Formula  Symmetry  Theory  Remark  Energy of mixing from KHg2AlS4 and KZn2AlS4 in the I222 structure [meV/atom]
AlHgKS4Zn  C2, no. 5  r2SCAN0  doubtful: it includes the strain energy of another functional's geometry  10.57